When LaNiZnSi (Cmmm) is calculated with r2SCAN meta-GGA, the cell volume is 301.6 Å³ and the number of atoms in the cell is 16.

When Hg3Cd3S3Te2Se (P31m) is calculated with PET-OMAD-S+D3(BJ) (machine-learned potential), the unit cell volume (12 atoms) is 330.8 Å³.